AcGaAlH (actinium gallium aluminum hydride) (P3m1, no. 156) by r2SCAN shifted to the HSE06 gap => calculated absorption onset energy minus bandgap 0.76 eV, absorption threshold for vertical transitions at α = 10 μm⁻¹ 1.13 eV, α$_{direct}$ at λ = 589 nm 74 per μm, ideal solar cell efficiency for a 0.5 μm thick absorber with direct absorption only 2.3 %